First-principles data

At the r2SCAN level, Sc5SbTe4 in R-3m shows an enthalpy of formation of -1.31 eV atom⁻¹.

At the PBEsol level, Hf6NiSb2 in P-62m (lattice parameters set to Hf6NiGa2 values) (remark: without LO-TO splitting) shows a top zone-centre optical mode of 247 cm⁻¹.

According to r2SCAN, BaMgB2O5 in C2 has an energy above the hull (EAH) of 25 meV atom⁻¹, a cohesive energy E_c of 6.28 eV atom⁻¹ and a calculated density of 3.70 g/cm^3.

According to r2SCAN, Hf6Zn5Ga in Immm has a shortest Hf–Zn distance of 2.81 angstrom and a shortest Hf–Ga distance of 2.85 angstrom.

At the MEAM (force field) level, FeMn4 in I4/m (under an applied pressure of 12 GPa) shows a frequency of the highest optical mode at Γ in the computed cell of 238.1 cm⁻¹.

According to r2SCAN+U, the (010) face of VO (vanadium monoxide) in Pmmn has a specific surface energy of 1.36 J m⁻².

According to r2SCAN, Ca3Rh2Ge4 in C2/m has a ρ × λ (worst axis) of 32.1 ×10⁻¹⁶ Ω m².

According to r2SCAN+U, SrLaCoO4 in I4mm (temp. 600 K) has a 3rd-order/2nd-order force ratio in percent for thermal displacements with classical statistics of 19, a percentage contribution of four-phonon processes to the scattering of heat-carrying phonons of 10 and a percentage of lattice thermal conductivity from wave-like tunnelling of 13.

According to r2SCAN, Pd5AgGa3 in P63/mcm has a mean atoms-in-molecules (AIM) basin volume for Pd of 16.5 Å3, a mean atoms-in-molecules (AIM) basin volume for Ag of 15.3 Å3 and a mean atoms-in-molecules (AIM) basin volume for Ga of 12.2 Å3.

At the r2SCAN level, Au2BiAs in R-3m shows an electronic density of states at the Fermi level N(E_F) of 0.41 per eV per atom.

According to r2SCAN, La5Ga4 in C2/m has a distance between nearest gallium atoms of 2.61 angstrom and a shortest La–Ga distance of 3.16 angstrom.

At the HSE06 + SOC level, hole transport in LiGaCl4 (lithium tetrachlorogallate) in P21/c (remark: The holes are so heavy that they may hop rather than move in bands, which the calculation assumes) shows a maximum PF/τ at 300 K of 7.8 ×10¹⁰ W/(m K² s), a maximum PF/τ at 600 K of 11 ×10¹⁰ W/(m K² s) and a maximum PF/τ at 900 K of 10 ×10¹⁰ W/(m K² s).

According to HSE06 + SOC, hole transport in B6P (boron subphosphide) in R-3m has a thermopower S with 1e+18 carriers/cm³ at 300 K of 432 μV K⁻¹, a thermopower S with 1e+19 carriers/cm³ at 300 K of 239 μV K⁻¹, a thermopower S with 1e+20 carriers/cm³ at 300 K of 95 μV K⁻¹ and a thermopower S with 1e+21 carriers/cm³ at 300 K of 79 μV K⁻¹.

According to HSE06, RbY2TlTe4 in P-6m2 (remark: doubtful: it includes the strain energy of another functional's geometry) has an enthalpy of formation of -1.44 eV atom⁻¹.

According to r2SCAN+rVV10, C18H17FN2O in P-1 has a mean atoms-in-molecules (AIM) basin volume for C of 10.1 Å3, a mean atoms-in-molecules (AIM) basin volume for H of 6.6 Å3, a mean atoms-in-molecules (AIM) basin volume for O of 14.3 Å3, a mean atoms-in-molecules (AIM) basin volume for N of 12.8 Å3 and a mean atoms-in-molecules (AIM) basin volume for F of 15.5 Å3.

According to r2SCAN+U, SrCoRuO6 in P312 has an enthalpy of formation of -1.56 eV atom⁻¹.

At the HSE06 level, monoclinic FePO4·2H2O shows a calculated energy gap of 4.07 eV.

At the PBEsol level, AlGa3P2Sb2 in C2 (-3% equibiaxial strain in (100), other strain components zero) shows a lowest optical phonon frequency at Γ (imaginary shown as negative) of 60.15 cm⁻¹.

According to r2SCAN+rVV10, C13H12O4 in P21 has a carbon 2p occupation number per atom of 2.7, a centre of gravity of the occupied C 2p states with respect to the top of the valence band of -4.81 eV, a hydrogen 1s occupation number per atom of 0.7, a centre of gravity of the occupied H 1s states with respect to the top of the valence band of -5.61 eV, an oxygen 2p occupation number per atom of 4.5 and a centre of gravity of the occupied O 2p states with respect to the top of the valence band of -4.02 eV.

According to r2SCAN+U, Cs3CaCu2F9 in C2 has an absolute value of eQV_zz/h at the copper nucleus of 116 MHz and a highest pure quadrupole resonance frequency of copper of 60.5 MHz.

According to WC, GeIn4STe6 in P-3m1 has an electronic DOS in a window of about ±0.4 eV centered on the Fermi energy of 0.353 states/eV per atom.

According to r2SCAN, Zr3Pd3Bi4 in I-43d has a zz component of the Zr electric-field-gradient tensor in its principal axis system of 1.83 ×10²¹ V/m², a η of the EFG at Zr of 0.00, an absolute value of eQV_zz/h at the zirconium nucleus of 7.79 MHz, a highest pure quadrupole resonance frequency of zirconium of 2.34 MHz, a zz component of the Bi electric-field-gradient tensor in its principal axis system of -20.9 ×10²¹ V/m² and a η of the EFG at Bi of 0.00.

According to r2SCAN, CaAg4Au4 in I4/mmm has a DOS(E_F) (with SOC) of 0.32 per eV per atom.

At the r2SCAN level, MnB in Cmcm shows a manganese 3d occupation number per atom of 5.8, a mean energy of the filled manganese 3d states measured from the Fermi level of -2.57 eV, a boron 2p occupation number per atom of 2.7 and a mean energy of the filled boron 2p states measured from the Fermi level of -5.18 eV.

According to r2SCAN+rVV10, a cubic Li(111)/hexagonal Os(0001) junction has a W_sep of 2.75 J m⁻², a shortest nearest-neighbour distance across the interface of 2.63 angstrom and a ΔΦ (Li relative to Os) of -2.56 eV.

According to HSE06 + SOC, electrons in MgHgS2 in R3m has a maximum PF/τ at 300 K of 1.6 ×10¹⁰ W/(m K² s), a maximum PF/τ at 600 K of 4.5 ×10¹⁰ W/(m K² s) and a maximum PF/τ at 900 K of 8.1 ×10¹⁰ W/(m K² s).

According to r2SCAN+U, Na2V(CO3)(PO4) in P21 has an enthalpy of formation of -2.29 eV atom⁻¹.

At the HSE06 with spin-orbit coupling level, Ba2Sn in C2/m shows a SOC-included electronic gap at the HSE06 level of 0.00 eV, a signed inversion gap at the HSE06 level (positive if normal, negative if inverted) of -0.61 eV and a topologically nontrivial band gap calculated with HSE06 of 0.00 eV.

At the r2SCAN+rVV10 level, P6/mmm TaB2(10-11) on Fm-3m Na2O(110) shows a shortest nearest-neighbour distance across the interface of 1.90 angstrom and an interfacial dipole energy of 3.05 eV.

At the r2SCAN+D3(BJ)-ATM level, the (11-20) face of SrAuBi in P-6m2 (film 11.9 angstroms in thickness) shows a specific surface energy of 0.72 J m⁻².

At the r2SCAN level, O at the N position (1-fold site) in LiN3 (lithium azide) in R-3m (site fraction 1/24) shows a total magnetization of the cell of 1 Bohr magnetons.

At the r2SCAN shifted to the HSE06 gap level, Mg3ZnO4 in Cm shows a refractive index n (λ → ∞) of 1.70, an ε_∞ of 2.88, a n at 589 nm of 1.73, a long-wavelength refractive-index anisotropy of 0.013, a double refraction for 589 nm light of 0.015 and an Abbe number (ν_d) of 36.